DFT results

Calculations on rhombohedral Ga$_{3}$Al$_{2}$PAs$_{4}$ (R3m) with PET-MAD-S 1.6 (machine-learned potential) yield a volume of the conventional unit cell (hexagonal axes) of 669.9 Å³ and a number of formula units Z of 3. With DFT-r2SCAN, we obtain for Na$_{6}$MgCl$_{8}$ Suzuki phase a volume of the conventional unit cell (Z = 4) of 1387 Å³ and a volume per atom of 23.12 Å³. Calculations on monoclinic Sc$_{5}$GaN$_{6}$ (scandium gallium nitride) (C2/m) with PET-MAD-S 1.6 (machine-learned potential) yield a volume of the conventional unit cell (24 atoms) of 264.0 Å³. Calculations on Y3CrC7 (Cmcm) with DFT-PBE yield a volume of the conventional unit cell of 513.5 Å³, a number of atoms in the cell of 44 and a volume per atom of 11.67 Å³. With CHGNet 0.3.0 (machine-learned potential), we obtain for orthorhombic HfVO$_{4}$ (hafnium vanadium oxide) (Cmmm) a volume of the conventional unit cell of 137.8 Å³, a number of formula units Z of 2 and a volume per atom of 11.48 Å³. Calculations on hexagonal VPt$_{3}$ intermetallic (P6$_{3}$/mmc) with DFT-HSE06 yield a volume of the conventional unit cell of 117.5 Å³ and a number of atoms in the cell of 8. Calculations on LiZrCoPb (F-43m) with DFT-r2SCAN yield a volume of the conventional unit cell (16 atoms) of 255.8 Å³. With r2SCAN+D3(BJ), we obtain for rhombohedral Cd$_{2}$AsI (R3m) a volume of the conventional unit cell (hexagonal axes, 12 atoms) of 394.8 Å³. Calculations on monoclinic In$_{4}$As$_{2}$NP (Cm) with HISS+SOC yield a volume of the conventional unit cell of 376.3 Å³, a number of formula units Z of 2 and a volume per atom of 23.52 Å³. With DFT-HSE06, we obtain for YSc7O12 (C2/c) a volume of the conventional unit cell (Z = 4) of 977.6 Å³ and a volume per atom of 12.22 Å³. Calculations on orthorhombic Ti$_{4}$Pt$_{2}$Si$_{3}$Ge (Amm2) with DFT-r2SCAN yield a volume of the conventional unit cell (20 atoms) of 298.9 Å³. With DFT-HSE06, we obtain for tetragonal Ta$_{8}$CoSi$_{3}$ (tantalum cobalt silicide) (P422) a volume of the conventional unit cell (Z = 1) of 190.4 Å³.